Task: estimate the r2SCAN+rVV10 result for CdSb-type ZnAs(010)/orthorhombic LaGaO3(100).
Answer: work of separation 1.15 J/m², shortest distance across 1.95 Å and interface dipole 0.75 eV

Task: estimate the r2SCAN result for SrMg2F6 in P-31m.
Answer: distance to the next valence band 0.00 eV